Simulation summary

With r2SCAN, we obtain for cristobalite-like BPO₄ a powder SHG coefficient of 0.73 pm/V, a largest nonlinear optical coefficient d with fundamental and second harmonic polarised in the same direction of 1.00 pm/V and a Miller's rule coefficient Δ of 0.205 pm/V.

Calculations on a (100)-oriented surface of P3 Rh1 Si3 (space group No. 4) (Si₂P-terminated, with P beneath, from the bulk band edges) with HSE06 yield a surface EA of 4.07 eV.

With a dielectric-dependent hybrid with spin–orbit coupling, we obtain for the junction between BaZrₓTi₁₋ₓO₃ (x = 0.5) and LaScₓLu₁₋ₓO₃ (x = 0.75), coherently strained to (001)-oriented BaSnO₃ a theoretical band gap of BaZr₀.₅Ti₀.₅O₃ of 4.028 eV and a theoretical band gap of LaSc₀.₇₅Lu₀.₂₅O₃ of 5.999 eV.

Calculations on Bi1 Hf1 O6 Sb1 (space group No. 163) with r2SCAN yield an αe of 2.04, an electron polaron binding energy of 120 meV, an effective mass of the electron polaron of 0.70 m_e, a hole Fröhlich coupling constant of 2.28, a hole-polaron binding energy Eb of 134 meV and a polaronic hole mass of 0.94 m_e.

With r2SCAN+rVV10 shifted to the HSE06 gap, we obtain for B2 Cs2 Hf1 O6 (space group No. 166) a long-wavelength index of refraction of 1.75, an electronic dielectric constant of 3.07, an index of refraction n for 589 nm light of 1.77, a long-wavelength Δn of 0.076, a birefringence at a wavelength of 589 nm of 0.080 and an Abbe coefficient of 57.

With r2SCAN+rVV10, we obtain for C₁₈H₂₄N₁₀O₁₂Zn (space group No. 2) a mean Bader charge on zinc atoms of 1.45 e, a mean Bader charge on carbon atoms of 0.54 e, a mean Bader charge on oxygen atoms of -1.27 e, a mean Bader charge on nitrogen atoms of -0.59 e and a mean Bader charge on hydrogen atoms of 0.42 e.

With PET-OMAD-S (machine-learned potential), we obtain for the W-Mo compound W₅Mo₄ (space group No. 139) (biaxially strained by -3% in the (100) plane) a lowest ω_opt(Γ) (< 0 if imaginary) of 120.1 cm⁻¹.

With r2SCAN, we obtain for a (101)-oriented surface of Sr-Pd-Al compound SrPd₂Al₉ (space group No. 141) a surface energy per unit area of 0.84 J m⁻².

With r2SCAN, we obtain for monoclinic Ag₃VO₄ a shear modulus of 13.3 GPa, a modulus of elasticity in tension of 37.5 GPa, a transverse contraction ratio of 0.41, a density ρ of 6.30 g/cc, a bulk modulus of 62.5 GPa and a universal anisotropy index (5G_V/GR + KV/KR − 6) of 1.6.

With HSE06, we obtain for an oxygen-on-nitrogen antisite in Al₃NO₃ glass (remark: this method failed its lab check in oxides; a learned potential made the glass; the carrier often lies away from the defect) a SD of the (+1/0) level above EV over sites of 0.32 eV, a SD of the (0/-1) level above EV over sites of 0.28 eV and a SD of the (+1/-1) level above EV over sites of 0.25 eV.

Calculations on triclinic In₄Sn₃O₁₂(001)/rhombohedral Sr₂NBr(0001) with r2SCAN+rVV10 with HSE06 band edges yield a ΔEv (In₄Sn₃O₁₂ relative to Sr₂NBr) of -2.55 eV and a ΔEc (In₄Sn₃O₁₂ relative to Sr₂NBr) of -2.65 eV.

With r2SCAN+rVV10, we obtain for TaSe2 (space group Fmm2) a theoretical monolayer energy gap of 0.31 eV, a theoretical Eg,dir (monolayer) of 0.38 eV and a theoretical single-layer band gap including spin-orbit interaction of 0.16 eV.